[r2SCAN+rVV10] Ca3Th2PuAs6 (space group C2/m, no. 12): nearest-neighbour bond length d(Pu–As) = 2.91 Å, nearest-neighbour bond length d(Th–As) = 2.97 Å, nearest-neighbour bond length d(Ca–As) = 3.01 Å
[r²SCAN] LaAgGaAl2 (space group Imm2, no. 44): nearest-neighbour bond length d(Ga–Al) = 2.52 Å, nearest-neighbour bond length d(Ag–Al) = 2.61 Å, nearest-neighbour bond length d(La–Ga) = 3.30 Å
[r2SCAN+rVV10] AgH3F6 (space group P-1, no. 2): nearest-neighbour bond length d(H–F) = 0.96 Å, nearest-neighbour bond length d(Ag–F) = 1.90 Å
[r2SCAN+U] CaZnMn3Si5O15 (space group P-1, no. 2): nearest-neighbour bond length d(Si–O) = 1.59 Å, nearest-neighbour bond length d(Zn–O) = 1.90 Å, nearest-neighbour bond length d(Mn–O) = 2.08 Å, nearest-neighbour bond length d(Ca–O) = 2.28 Å
[r2SCAN+rVV10] Ra2SeS (space group R-3m, no. 166): nearest-neighbour bond length d(Ra–S) = 3.31 Å, nearest-neighbour bond length d(Ra–Se) = 3.38 Å
[r²SCAN] Nb4ZnC2P (space group P-6m2, no. 187): nearest-neighbour bond length d(Nb–C) = 2.17 Å, nearest-neighbour bond length d(Nb–P) = 2.54 Å, nearest-neighbour bond length d(Nb–Zn) = 2.85 Å
[r²SCAN] V5B2S (space group I4/mcm, no. 140): distance between nearest boron atoms = 1.86 Å, nearest-neighbour bond length d(V–B) = 2.21 Å, nearest-neighbour bond length d(V–S) = 2.40 Å
[r2SCAN+U] Tl2Cu3CrF12 (space group C2/m): nearest-neighbour bond length d(Cr–F) = 1.89 Å, nearest-neighbour bond length d(Cu–F) = 1.89 Å, nearest-neighbour bond length d(Tl–F) = 2.79 Å
[r²SCAN] La4Mg (space group R-3m, no. 166): nearest-neighbour bond length d(La–Mg) = 3.34 Å
[r²SCAN] Dy2HgO4 (space group C2/m): nearest-neighbour bond length d(Hg–O) = 1.99 Å, nearest-neighbour bond length d(Dy–O) = 2.21 Å
[r²SCAN] SrPd2SnBi (space group P4/nmm, no. 129): nearest-neighbour bond length d(Pd–Sn) = 2.69 Å, nearest-neighbour bond length d(Pd–Bi) = 2.74 Å, nearest-neighbour bond length d(Sr–Bi) = 3.55 Å
[r2SCAN+U+rVV10] Ti3SBr4Cl3 (space group P3): nearest-neighbour bond length d(Ti–Cl) = 2.40 Å, nearest-neighbour bond length d(Ti–S) = 2.41 Å, nearest-neighbour bond length d(Ti–Br) = 2.58 Å
[r2SCAN+U+rVV10] KMn2VCl8 (space group C2/m, no. 12): nearest-neighbour bond length d(V–Cl) = 2.36 Å, nearest-neighbour bond length d(Mn–Cl) = 2.40 Å, nearest-neighbour bond length d(K–Cl) = 3.08 Å
[r²SCAN] ZrTiRu (space group P4/nmm, no. 129): nearest-neighbour bond length d(Ti–Ru) = 2.65 Å, nearest-neighbour bond length d(Zr–Ru) = 2.83 Å
[r2SCAN+rVV10] CeYC2Cl2 (space group Cm, no. 8): distance between nearest carbon atoms = 1.33 Å, nearest-neighbour bond length d(Y–C) = 2.33 Å, nearest-neighbour bond length d(Ce–C) = 2.39 Å, nearest-neighbour bond length d(Y–Cl) = 2.74 Å, nearest-neighbour bond length d(Ce–Cl) = 2.85 Å
[r²SCAN] Mg14AgAl (space group P4/mmm, no. 123): nearest-neighbour bond length d(Mg–Ag) = 3.01 Å, distance between nearest magnesium atoms = 3.02 Å, nearest-neighbour bond length d(Mg–Al) = 3.03 Å